Q: What does DFT-HSE06 give for the Cr(In) defect in amorphous InGaZnO4 (site-averaged) (remark: this method failed its lab check; a learned potential made the glass)?
A: The effective correlation energy U (charge +1) is 1.18 eV and the effective correlation energy U (charge 0) is 1.63 eV.

Task: estimate the DFT-HSE06 result for the Se(Ta) defect in amorphous Ta2O5 (site-averaged) (remark: this method failed its lab check; a learned potential made the glass).
Answer: effective correlation energy U (charge 0) -1.50 eV